When La2PuN4 in No. 55 is calculated with HSE06, the calculated minimum vertical gap between the valence and conduction bands is 1.72 eV.

When CaMgAu4 in C2/m is calculated with r²SCAN, the interband imaginary permittivity ε″ at 0.5 eV is 42, the interband imaginary permittivity ε″ at 0.75 eV is 32, the interband imaginary permittivity ε″ at 1 eV is 24, the interband imaginary permittivity ε″ at 1.25 eV is 18, the interband imaginary permittivity ε″ at 1.5 eV is 17 and the interband imaginary permittivity ε″ at 2 eV is 18.